Simulation summary

Crystal	Symmetry	Case	Functional	Remark	Surface electron affinity [eV]
trigonal YbAl2Si2	P-3m1, no. 164	(11-20) face, 4.1 Å thin film	HSE06	-	3.72
triclinic AgCoPO4	P-1, no. 2	(100) face, outermost layer O, subsurface O and AgP, from the bulk band edges	r2SCAN+U	-	4.31
monoclinic C4H8CuN4O8	C2/c, no. 15	(110) face, outermost layer 2 H, subsurface O, from the bulk band edges	HSE06	-	3.18
orthorhombic Cs2AgCl3	Pnma, no. 62	(100) face, outermost layer Cs, subsurface Cl, from the bulk band edges	r2SCAN+rVV10	-	1.48
rhombohedral Sc7BCl12	R3, no. 146	(11-20) face, outermost layer Cl, subsurface Cl and Cl, from the bulk band edges	HSE06	-	3.45
BaNd2PtO5	P4/mbm	(101) surface, ending in Nd over 2 O, from the bulk band edges	HSE06	4f levels left out	1.01
hexagonal thallous phosphate (Tl3PO4)	P6_3, no. 173	(13-40) face, outermost layer a half-occupied layer of Tl2O2, subsurface 2 Tl, PO, 2 O, a half-occupied layer of Tl2O2 and 2 Tl, from the bulk band edges	r2SCAN	-	2.26
trigonal RbLiRhF6	P312, no. 149	(11-20) face, 5.3 Å thin film	HSE06	-	6.47